DFT results

With r2SCAN+U shifted to the HSE06 gap, we obtain for FrNiTiOF5 (Imma) a zero-frequency electronic refractive index of 1.71, an electronic part of the relative permittivity (εel) of 2.92, a n(589 nm) of 1.74, a static electronic birefringence of 0.241, a refractive-index anisotropy at 589 nm of 0.287 and an Abbe coefficient of 27.
Calculations on CaCuP2 (calcium copper phosphide) (Fmm2) with r²SCAN yield a bare conduction-electron plasma energy Ep of 3.49 eV, a minimum unscreened plasma energy over polarizations of 1.40 eV, an energy of the lowest plasmon mode of 16.68 eV, a LSPR quality factor −ε′/ε″ (λ = 633 nm) of 0.05 and a solar absorptivity of the opaque material of 57 %.